Calculated properties

Q: What does r2SCAN+rVV10 give for a-Si₀.₄₁H₀.₃₂C₀.₂₇ (density 2.045 g/cm³) (remark: a learned potential made the glass; the alloy has partly unmixed)?
A: The k_min(300 K) in the Cahill-Pohl model is 1.3 W/mK, the Cahill–Pohl κ_min in the high-temperature limit is 1.7 W/mK, the longitudinal sound velocity is 7.40 km/s and the transverse speed of sound is 4.51 km/s.

Q: What does r²SCAN give for alpha-cristobalite AlPO₄?
A: The bulk elastic modulus is 12 GPa.
As measured, AlPO4 (berlinite, P3121) has a bulk modulus of 29.3 GPa (single crystal, 298 K, adiabatic).

Q: What does PBE+U give for Gd₂Pd₃Pb₂ in No. 55?
A: The lattice parameter a is 6.994 Å, the b is 10.13 Å and the unit cell dimension c is 4.522 Å.

Task: estimate the PBE0 result for ScGa3O6 in R3.
Answer: ΔH_f -2.4 eV atom⁻¹

Task: estimate the r2SCAN with HSE06 band edges result for Gd on the Ti site (Gd_Ti) in Al₄TiO₈ in No. 12 (remark: further charges may be stable; 4f levels left out).
Answer: transition level ε(0/-) measured from the VBM 1.61 eV and transition level ε(0/-) measured down from the CBM 2.56 eV

Task: estimate the r2SCAN+U shifted to the HSE06 gap result for Sr₃CoNbO₇ in No. 41.
Answer: long-wavelength refractive index 2.13, high-frequency dielectric constant 4.55, refractive index n (λ = 589 nm) 2.24, optical anisotropy Δn in the long-wavelength limit 0.049, Δn(589 nm) 0.098 and energy at which direct absorption first reaches 1 per micrometre 2.67 eV

Task: estimate the r²SCAN result for the (110) surface of LaNiBN in P4/nmm (ending in half a plane of Ni over LaBN).
Answer: E_vac − E_F 2.8 eV

Q: What does r2SCAN, of the electrons alone, at long wavelengths give for α-BiB3O6 in C2?
A: The optical birefringence is 0.166 and the RI is 1.819.
When BiB3O6 (C2) is measured, the refractive index is 1.7854 (single crystal, middle principal value).

Q: What does r2SCAN+SOC give for TiNb₃CN₃ in No. 160?
A: The DOS within ~0.2 eV of E_F is 0.334 states/eV per atom.

Q: What does HSE06 give for Al on the Ga site (Al_Ga) (site 3 of 4) in Mg₂ZnGa₉ in No. 123 (1 in every 18 substituted)?
A: The DOS within ~0.4 eV of E_F is 0.297 states/eV per atom.

Task: estimate the r²SCAN result for Ti₄ZnN₂ in No. 63.
Answer: bulk elastic modulus 193 GPa

Task: estimate the G0W0+BSE result for POCl3 in Pmn21.
Answer: ground-state direct-exciton binding energy 3.024 eV, energy of the first bright exciton 7.181 eV, lowest photon energy hν with α ≥ 10 μm⁻¹ 7.044 eV, power reflection coefficient at 589 nm 4.421 % and refractive index n (λ = 589 nm) 1.532